First-principles data

GGA-PBEsol predicts that CaLaPt2As2 [P-3m1] has a minimum optical phonon frequency ω_min at the Γ point (imaginary modes negative) of 20.33 cm⁻¹.

PET-OMat-S (machine-learned potential) gives the titanium niobium germanide TiNb₅Ge₃ [R3] a minimum optical phonon frequency ω_min at the Γ point (imaginary modes negative) of 108.4 cm⁻¹.

GGA-PBEsol predicts that the lanthanum scandium copper oxide LaScCu₂O₄ [P-3m1] has a minimum optical phonon frequency ω_min at the Γ point (imaginary modes negative) of 35.68 cm⁻¹.

GGA-PBEsol predicts that intermetallic Au₃AgZn₂ [P4/mmm] (using the Au₃AgCu₂ cell parameters) has a minimum optical phonon frequency ω_min at the Γ point (imaginary modes negative) of 51.25 cm⁻¹.

r2SCAN meta-GGA gives MoSiGe [P3₂12] a minimum optical phonon frequency ω_min at the Γ point (imaginary modes negative) of 154.1 cm⁻¹.

HISS gives Ba₂GeO₄ [I4/mmm] a minimum optical phonon frequency ω_min at the Γ point (imaginary modes negative) of 107.8 cm⁻¹.

r2SCAN meta-GGA predicts that Sn₇Se₅Te₂ [R-3m] has a minimum optical phonon frequency ω_min at the Γ point (imaginary modes negative) of -55.34 cm⁻¹.

r2SCAN meta-GGA gives Zn₃SeTe₂ [P6₃mc] a minimum optical phonon frequency ω_min at the Γ point (imaginary modes negative) of 27.61 cm⁻¹, a mean κ_lat (T = 300 K) of 9.371 W/(m·K), a phonon thermal conductivity perpendicular to the c-axis at 300 K of 10.17 W/(m·K), a lattice thermal conductivity κL along c at 300 K of 7.769 W/(m·K) and a κl,avg (300 K, no isotope scattering) of 9.744 W/(m·K).

MACE-MPA-0+D3(BJ) (machine-learned potential) predicts that the copper aluminum telluride CuAlTe₂ [Pm] (at p = 0.5 GPa) has a minimum optical phonon frequency ω_min at the Γ point (imaginary modes negative) of 24.50 cm⁻¹.

GGA-PBEsol gives HfPbGe₂O₈ [P2/m] a minimum optical phonon frequency ω_min at the Γ point (imaginary modes negative) of 77.99 cm⁻¹, a mean κ_lat (T = 300 K) of 9.912 W/(m·K) and a κl,avg (300 K, no isotope scattering) of 9.963 W/(m·K).

GGA-PBEsol gives AgBS2 [I-42d] a minimum optical phonon frequency ω_min at the Γ point (imaginary modes negative) of 40.45 cm⁻¹, a direction-averaged optical dielectric constant of 8.063 and a mean long-wavelength refractive index of 2.840.

r2SCAN meta-GGA gives orthorhombic Cu₂ZnSiS₄ (+1.5% (001) biaxial strain, out-of-plane dimension fixed) a minimum optical phonon frequency ω_min at the Γ point (imaginary modes negative) of 65.77 cm⁻¹, a direction-averaged optical dielectric constant of 6.651 and a mean long-wavelength refractive index of 2.579.

PET-OMat-S+D3(BJ) (machine-learned potential) gives the scandium iodide ScI₃ [R-3] (+1.5% biaxial strain parallel to (0001)) a minimum optical phonon frequency ω_min at the Γ point (imaginary modes negative) of 41.34 cm⁻¹.

HSE06 hybrid DFT gives intermetallic Ni₂In₃ [P-3m1] a minimum optical phonon frequency ω_min at the Γ point (imaginary modes negative) of 110.0 cm⁻¹.

HISS predicts that MgCdZnO3 [P-3m1] has a minimum optical phonon frequency ω_min at the Γ point (imaginary modes negative) of 62.29 cm⁻¹.

MACE-MPA-0 (machine-learned potential) predicts that the lanthanum yttrium antimonide La₃YSb₄ [Cmmm] has a minimum optical phonon frequency ω_min at the Γ point (imaginary modes negative) of 60.39 cm⁻¹.

GGA-PBEsol gives the scandium indium aluminum nitride Sc₂In₂AlN₅ [R3m] (at p = 4 GPa) a minimum optical phonon frequency ω_min at the Γ point (imaginary modes negative) of 87.47 cm⁻¹, a direction-averaged optical dielectric constant of 8.467, a mean long-wavelength refractive index of 2.910 and a birefringence Δn (ne − no) of -0.034.

SevenNet-l3i5 (machine-learned potential) gives the iron zinc germanide Fe₂Zn₃Ge [P6₃/mmc] a minimum optical phonon frequency ω_min at the Γ point (imaginary modes negative) of -45.06 cm⁻¹.

SevenNet-0 (machine-learned potential) gives the vanadium gallium carbide V₂GaC [P6₃/mmc] (+3% biaxial strain parallel to (0001)) a minimum optical phonon frequency ω_min at the Γ point (imaginary modes negative) of 63.36 cm⁻¹.

r2SCAN+rVV10 gives Sn2WMoSe8 [P3m1] a minimum optical phonon frequency ω_min at the Γ point (imaginary modes negative) of -28.72 cm⁻¹.

HSE06 hybrid DFT predicts that BaHgAsH [P4/nmm] (-0.5% biaxial strain parallel to (001)) (remark: doubtful: it relaxed to a cell whose proportions differ from the given one's by over 8%) has a minimum optical phonon frequency ω_min at the Γ point (imaginary modes negative) of -35.99 cm⁻¹.

GGA-PBEsol predicts that Be₂Cd₂Se₃Te [Pm] has a minimum optical phonon frequency ω_min at the Γ point (imaginary modes negative) of 13.23 cm⁻¹.

MACE-MPA-0 (machine-learned potential) gives the hafnium silicide Hf₃Si₂ [P4/mbm] (-3% (110) biaxial strain, out-of-plane dimension fixed) a minimum optical phonon frequency ω_min at the Γ point (imaginary modes negative) of 94.45 cm⁻¹.

DFT-LDA gives CdGeP₂ [I-42d] (using the CdGeAs₂ cell parameters) a minimum optical phonon frequency ω_min at the Γ point (imaginary modes negative) of 67.91 cm⁻¹.

r2SCAN meta-GGA predicts that LaAgOSe [P4/nmm] has a minimum optical phonon frequency ω_min at the Γ point (imaginary modes negative) of 41.17 cm⁻¹, a direction-averaged optical dielectric constant of 6.719 and a mean long-wavelength refractive index of 2.592.

r2SCAN meta-GGA predicts that the rubidium lithium indium fluoride Rb₂LiInF₆ [Fm-3m] has a minimum optical phonon frequency ω_min at the Γ point (imaginary modes negative) of 98.68 cm⁻¹, a direction-averaged optical dielectric constant of 2.199, a mean long-wavelength refractive index of 1.483 and a birefringence Δn (ne − no) of 0.000.

r2SCAN+D3(BJ)-ATM predicts that ZnAlNO [Pmc2₁] has a minimum optical phonon frequency ω_min at the Γ point (imaginary modes negative) of 106.9 cm⁻¹, a direction-averaged optical dielectric constant of 4.160 and a mean long-wavelength refractive index of 2.040.

GGA-PBEsol predicts that intermetallic Ti₃Mo₂Ni [P4/mmm] has a minimum optical phonon frequency ω_min at the Γ point (imaginary modes negative) of 78.71 cm⁻¹, a phonon-limited basal-plane resistivity at 300 K of 25.35 μΩ-cm, a ρph(300 K) along c of 44.54 μΩ-cm, a dimensionless electron–phonon coupling λel-ph of 0.729 and a mean free path of electrons at 300 K of 2.861 nm.

PET-MAD-S 1.6 (machine-learned potential) gives Nb₄AsP₃ [Pmm2] (-1.5% biaxial strain parallel to (001)) a minimum optical phonon frequency ω_min at the Γ point (imaginary modes negative) of 81.18 cm⁻¹.

HSE06 hybrid DFT predicts that LaPdAl [P-6m2] has a minimum optical phonon frequency ω_min at the Γ point (imaginary modes negative) of 95.33 cm⁻¹.

r2SCAN meta-GGA predicts that GaB₂P₃ [P3m1] (+0.8% biaxial strain parallel to (0001)) has a minimum optical phonon frequency ω_min at the Γ point (imaginary modes negative) of 116.4 cm⁻¹.

PET-OMAD-S (machine-learned potential) predicts that the zirconium niobium vanadium germanide ZrNbV₂Ge₂ [P4mm] has a minimum optical phonon frequency ω_min at the Γ point (imaginary modes negative) of 106.7 cm⁻¹.